DFT results

GeSb2Te4 (R3m) was studied in r2SCAN+rVV10, where its percent a-axis strain at 1% volumetric strain equals 0.17 and its linear strain along c (%) per 1% increase in volume equals 0.67.
Within r2SCAN+rVV10, VO(PO4) (P4/n) is found to have a percent a-axis strain at 1% volumetric strain of 0.12 and a linear strain along c (%) per 1% increase in volume of 0.76.
Within DFT (r2SCAN), CdRhF6 (R-3) is found to have a percent a-axis strain at 1% volumetric strain of 0.49 and a linear strain along c (%) per 1% increase in volume of 0.01.
GdAlO3 perovskite (Pnma) was studied in DFT (r2SCAN), where its percent a-axis strain at 1% volumetric strain equals 0.43, its percent change in lattice parameter b per 1% change in volume equals 0.32 and its linear strain along c (%) per 1% increase in volume equals 0.25.
Within DFT (r2SCAN), Y2Ge3 (Immm) is found to have a percent a-axis strain at 1% volumetric strain of 0.33, a percent change in lattice parameter b per 1% change in volume of 0.42 and a linear strain along c (%) per 1% increase in volume of 0.25.
RbTl(SO4)2 (R32) was studied in DFT (r2SCAN), where its percent a-axis strain at 1% volumetric strain equals 0.14 and its linear strain along c (%) per 1% increase in volume equals 0.72.
Within r2SCAN+rVV10, OsCl4 (Cmmm) is found to have a percent a-axis strain at 1% volumetric strain of 0.28, a percent change in lattice parameter b per 1% change in volume of 0.66 and a linear strain along c (%) per 1% increase in volume of 0.06.
Within DFT (r2SCAN), AlB2-type BaGa2 (P6/mmm) is found to have a percent a-axis strain at 1% volumetric strain of 0.30 and a linear strain along c (%) per 1% increase in volume of 0.39.
Within DFT (r2SCAN), LaAlGe (I4_1md) is found to have a percent a-axis strain at 1% volumetric strain of 0.40 and a linear strain along c (%) per 1% increase in volume of 0.20.
Zn2(SeO3)F2 (Pnma) was studied in DFT (r2SCAN), where its percent a-axis strain at 1% volumetric strain equals 0.35, its percent change in lattice parameter b per 1% change in volume equals 0.22 and its linear strain along c (%) per 1% increase in volume equals 0.42.
Dy3GaO6 (Cmc21) was studied in DFT (r2SCAN), where its percent a-axis strain at 1% volumetric strain equals 0.35, its percent change in lattice parameter b per 1% change in volume equals 0.39 and its linear strain along c (%) per 1% increase in volume equals 0.26.
Within DFT (r2SCAN), Sc3N2 (P-3m1) is found to have a percent a-axis strain at 1% volumetric strain of 0.29 and a linear strain along c (%) per 1% increase in volume of 0.43.
CaMg2 (P6_3/mmc) was studied in DFT (r2SCAN), where its percent a-axis strain at 1% volumetric strain equals 0.33 and its linear strain along c (%) per 1% increase in volume equals 0.33.
Within DFT (r2SCAN), Cu2InAlSeS3 (P1) is found to have a percent a-axis strain at 1% volumetric strain of 0.35, a percent change in lattice parameter b per 1% change in volume of 0.34 and a linear strain along c (%) per 1% increase in volume of 0.31.
Within DFT (r2SCAN), VNiSi (Pnma) is found to have a percent a-axis strain at 1% volumetric strain of 0.27, a percent change in lattice parameter b per 1% change in volume of 0.49 and a linear strain along c (%) per 1% increase in volume of 0.24.
Within DFT (r2SCAN), Ni2ZrSb (P6_3/mmc) is found to have a percent a-axis strain at 1% volumetric strain of 0.26 and a linear strain along c (%) per 1% increase in volume of 0.48.
SrSi6N8 (Imm2) was studied in DFT (r2SCAN), where its percent a-axis strain at 1% volumetric strain equals 0.40, its percent change in lattice parameter b per 1% change in volume equals 0.31 and its linear strain along c (%) per 1% increase in volume equals 0.29.
Within r2SCAN+rVV10, Ta2Te3 (C2/m) is found to have a percent a-axis strain at 1% volumetric strain of 0.73, a percent change in lattice parameter b per 1% change in volume of 0.14 and a linear strain along c (%) per 1% increase in volume of 0.40.
Within DFT (r2SCAN), Lu2(CN2)3 (R-3c) is found to have a percent a-axis strain at 1% volumetric strain of 0.51 and a linear strain along c (%) per 1% increase in volume of -0.03.
Within DFT (r2SCAN), Ba2Sc2O5 (Pbam) is found to have a percent a-axis strain at 1% volumetric strain of 0.37, a percent change in lattice parameter b per 1% change in volume of 0.37 and a linear strain along c (%) per 1% increase in volume of 0.26.
Within DFT (r2SCAN), Sr5Al2F16 (Ccce) is found to have a percent a-axis strain at 1% volumetric strain of 0.41, a percent change in lattice parameter b per 1% change in volume of 0.20 and a linear strain along c (%) per 1% increase in volume of 0.39.
Within DFT (r2SCAN), Zr6FeGa2 (P-62m) is found to have a percent a-axis strain at 1% volumetric strain of 0.30 and a linear strain along c (%) per 1% increase in volume of 0.40.
Ca4Nb2O9 (P21/c) was studied in DFT (r2SCAN), where its percent a-axis strain at 1% volumetric strain equals 0.34, its percent change in lattice parameter b per 1% change in volume equals 0.31 and its linear strain along c (%) per 1% increase in volume equals 0.36.